According to PET-MAD-S 1.6+D3(BJ) (machine-learned potential), cubic KTaN2 in Fd-3m, no. 227 has a cell volume (Z = 8) of 688.6 Å³.

According to TPSS, D022 NbPd3 in I4/mmm, no. 139 has a cell volume of 122.2 Å³ and a number of atoms in the cell of 8.

According to PET-OMat-S (machine-learned potential), tetragonal Sn2GeSiO8 in I-4, no. 82 has a cell volume (24 atoms) of 251.4 Å³ and a volume per atom of 10.47 Å³.

According to GGA-PBE, AgAlTe2 in R3m has a cell volume (hexagonal axes, 12 atoms) of 385.0 Å³.